| crystal | space group | theory | resistivity–mean free path product along the worst axis [×10⁻¹⁶ Ω m²] |
|---|---|---|---|
| Fe₅Ga₃Si₂ | Cmcm, No. 63 | r2SCAN meta-GGA | 39.8 |